K2B4O7 in P-1
functional: PET-OMat (a learned potential that was trained on PBE), at its own relaxed structure and not DFT's
cell volume V (Z = 4): 650.5 Å³

orthorhombic Cd3SeTe2 in Imm2, #44
functional: PET-MAD-S 1.6 (machine-learned potential)
cell volume V (Z = 2): 396.4 Å³
volume per atom: 33.03 Å³

NiCoMnO6 in P312
functional: r2SCAN+U
volume of the unit cell (Z = 1): 95.67 Å³

hexagonal Al2FeLa6 in P-62m, #189
functional: r2SCAN meta-GGA
unit cell volume (9 atoms): 274.8 Å³

trigonal Al2GaScO6 in P-3m1, #164
functional: r2SCAN meta-GGA
unit cell volume (10 atoms): 99.57 Å³

tetragonal AgLuTe2 in P-42_1m, #113
functional: PET-OMAD-S+D3(BJ) (machine-learned potential)
remark: doubtful: it relaxed to a cell whose proportions differ from the given one's by over 8%
cell volume: 204.9 Å³
number of atoms in the cell: 8
volume per atom: 25.61 Å³

orthorhombic GaMg2LaO5 in Cmcm, #63
functional: r2SCAN meta-GGA
volume of the conventional unit cell (Z = 4): 402.1 Å³

orthorhombic nickel monoboride in Cmcm, #63
functional: BLYP
conventional cell volume (Z = 4): 67.68 Å³

monoclinic Zn2HgCdTe4 in Cm, #8
functional: DFT-LDA
cell volume (16 atoms): 480.7 Å³

orthorhombic Cu2AgNi3Ge2 in Pmm2, #25
functional: DFT (PBE)
unit-cell volume: 104.3 Å³
number of atoms in the cell: 8

monoclinic Ca2Ge2TeSe3 in Pm, #6
functional: rev-vdW-DF2
unit cell volume: 210.7 Å³
number of formula units Z: 1

cubic In3La in Pm-3m, #221
functional: MACE-MPA-0 (machine-learned potential)
unit cell volume (Z = 1): 110.1 Å³

orthorhombic ZrLa2S5 in Pnma, #62
functional: r2SCAN meta-GGA
cell volume: 710.4 Å³
number of atoms in the cell: 32
volume per atom: 22.20 Å³

tetragonal CuNi2Pt4Co in P4mm, #99
functional: DFT (PBEsol)
conventional cell volume: 103.8 Å³
number of atoms in the cell: 8

Si4Ge3C in P-43m
functional: DFT (PBEsol)
conventional cell volume: 143.4 Å³
number of atoms in the cell: 8
volume per atom: 17.92 Å³

YZrW4 in F-43m
functional: r2SCAN meta-GGA
volume of the conventional unit cell: 460.1 Å³
number of formula units Z: 4

tetragonal Ca5OTe4 in I4/mmm, #139
functional: PBE+D3
conventional cell volume: 579.1 Å³
number of atoms in the cell: 20
volume per atom: 28.96 Å³

monoclinic RuCoNa2O4 in C2/m, #12
functional: DFT (PBE)
cell volume (Z = 2): 173.3 Å³
volume per atom: 10.83 Å³

tetragonal LaMg5Sr4 in P4/mmm, #123
functional: r2SCAN+rVV10
cell volume V: 352.7 Å³
number of atoms in the cell: 10
volume per atom: 35.27 Å³

Hf4SnC2Se in P-6m2
functional: r2SCAN meta-GGA
cell volume V (8 atoms): 133.0 Å³

rhombohedral Al4NiPt3 in R3, #146
functional: DFT (PBE)
unit-cell volume (hexagonal axes): 343.4 Å³
number of formula units Z: 3
volume per atom: 14.31 Å³

BiGa35Se36 in P3m1
functional: HSE06+D3
cell volume V: 1725 Å³
number of formula units Z: 1

rhombohedral Y2S2Se in R-3m, #166
functional: optB88-vdW
unit cell volume (hexagonal axes): 395.6 Å³
number of atoms in the cell: 15

hcp indium metal
functional: vdW-DF-C09
unit cell volume (2 atoms): 53.39 Å³

monoclinic Al2GaBAs4 in Pm, #6
functional: MACE-MPA-0+D3(BJ) (machine-learned potential)
unit cell volume (Z = 1): 164.4 Å³

TiVRuC in P-3m1
functional: r2SCAN+SOC
volume of the conventional unit cell: 95.38 Å³
number of atoms in the cell: 8

layered lithium cobalt dioxide in R-3m, #166
functional: r2SCAN+U
unit cell volume (hexagonal axes, 12 atoms): 95.52 Å³

tetragonal InK2H5 in P4/mmm, #123
functional: PET-OMat-S (machine-learned potential)
unit-cell volume (8 atoms): 146.3 Å³
volume per atom: 18.29 Å³

monoclinic Au2RbK3P2 in Pm, #6
functional: r2SCAN+SOC
unit cell volume: 230.4 Å³
number of atoms in the cell: 8
volume per atom: 28.80 Å³

tetragonal BiBa2 in I4/mmm, #139
functional: r2SCAN meta-GGA
unit-cell volume (12 atoms): 545.8 Å³

orthorhombic AlAgAu2 in Imm2, #44
functional: r2SCAN meta-GGA
cell volume V (Z = 2): 133.7 Å³
volume per atom: 16.71 Å³

monoclinic Mg2LiSbP in Cm, #8
functional: rev-vdW-DF2
unit cell volume: 460.6 Å³
number of formula units Z: 4